Computed values

Compound & Symmetry & Theory & VB1–VB2 splitting in the spin channel of the VBM [eV] \\
\hline
FrGdZnTe3 & Cmcm & r²SCAN+rVV10 & 0.09 \\
AgGaCr4S8 & F-43m & r2SCAN & 0.00 \\
KCmS4 & P4/nbm & r2SCAN & 0.59 \\
Ni5Cr(PO4)6 & R3 & r²SCAN+U & 0.00 \\
Mg2Ta2VO8 & C2/c & r²SCAN+U & 0.02 \\
lanthanum chromite & Imma & r²SCAN+U & 0.00 \\
FePdBr4 & I-4 & r²SCAN+U+rVV10 & 0.00 \\
Na3Mg2IrO6 & C2/m & r2SCAN & 0.32 \\
RaAc2MnS5 & I4/mcm & r²SCAN+rVV10 & 0.00 \\
C7H8CuN4S2 & P-1 & r²SCAN+rVV10 & 0.02 \\
ZnAlCrO4 & Imma & r²SCAN+U & 0.00 \\
NaVIO6 & P312 & r2SCAN & 1.92 \\